Within r²SCAN, Reuss's bound at 300 K, monoclinic Ir3Ni7 in C2/m is found to have a bulk modulus (Reuss bound) at 300 K calculated with r²SCAN of 233.4 GPa.
The (100) surface plane of orthorhombic BiHgCs in Cmcm was studied in r²SCAN, where its E_vac − E_VBM equals 2.92 eV.
Within r²SCAN, cubic V3Ta3C in Fd-3m is found to have an ε1 at 633 nm of 3.8 and a dielectric loss factor ε″ at 633 nm wavelength of 34.
tetragonal GaCsTe2 in I-42d (without spin polarization) was studied in r²SCAN, where its formation energy per atom equals -0.85 eV/atom.
orthorhombic Sn5Pd3Sr2 in Ibam was studied in r²SCAN, where its partial DOS of Sr 4d states at EF per eV and Sr atom equals 0.31, its partial DOS of Pd 4d states at EF per eV and Pd atom equals 0.18, its partial DOS of Sn 5s states at EF per eV and Sn atom equals 0.060 and its partial DOS of Sn 5p states at EF per eV and Sn atom equals 0.35.
Within r²SCAN, Fe4Co3Pt in Im-3m is found to have a formation energy per atom of -0.17 eV/atom.
A Ga-for-Te substitution in trigonal InSiTe3 in P-31m was studied in the study of a defect in DD-RSH-CAM (with r²SCAN+rVV10's lattice and size correction), where its donor level below the CBM (DD-RSH-CAM) equals 0.26 eV, its defect acceptor level above the VBM (DD-RSH-CAM) equals 0.80 eV and its min(ET − EV, EC − ET) for the deepest defect level in DD-RSH-CAM equals 0.26 eV.
cubic Fr2LiCmI6 in Fm-3m was studied in r²SCAN+rVV10, where its Vzz at the Fr nucleus equals 0.00 ×10²¹ V/m², its Vzz at the Li nucleus equals 0.00 ×10²¹ V/m², its Vzz at the I nucleus equals 14.4 ×10²¹ V/m², its quadrupole asymmetry parameter for iodine equals 0.00, its abs(CQ) for I equals 240 MHz and its max. NQR freq. (I) equals 71.9 MHz.
cubic Mn2NiS4 in Fd-3m was studied in r²SCAN, where its magnetization equals 0.59 T and its DOS spin polarization at EF equals 100 %.
Within r²SCAN, tetragonal Pd2Y2La in P4/mbm is found to have a number of 4d electrons per palladium atom in filled states of 9.3 and a mean energy of the filled palladium 4d states measured from the Fermi level of -3.48 eV.
Within PBEsol, monoclinic Zr2HfO in C2 is found to have an average DOS within approximately ±0.2 eV of the Fermi level of 0.659 states/eV per atom.
Experiment gives Ba5Ta4O15 (P-3m1) a static permittivity of 30 (ceramic, at microwave frequencies). Ba5Ta4O15 in P-3m1 was studied in RPBE, where its static relative permittivity equals 96.9.
Within r²SCAN, holes trapped by the film itself in non-crystalline aluminum-oxygen (40 at.% Al and 60 at.% O) (site-averaged) (remark: the same calculation in HSE06 failed its lab check; a learned potential made the glass) is found to have an E(2+/+) - E_VBM of -0.82 eV, an E(+/0) - E_VBM of -0.13 eV and an E(2+/0) - E_VBM of -0.48 eV.
Cu2MgSnTe4 in I-42m was studied in r²SCAN+rVV10, where its energy spacing of the two uppermost valence bands equals 0.00 eV.
orthorhombic Ga8Ir3La3 in Immm was studied in r²SCAN, where its Ir–Ga nearest-neighbor distance equals 2.56 Å, its La–Ir nearest-neighbor distance equals 3.06 Å and its La–Ga nearest-neighbor distance equals 3.13 Å.
Ba3Bi2 in P-3m1 was studied in r²SCAN+rVV10, where its energy above the convex hull equals 21 meV atom⁻¹, its atomisation energy per atom equals 3.51 eV/atom, its ρ_calc equals 6.00 g/cc and its E_form (SOC) equals -1.141 eV/atom.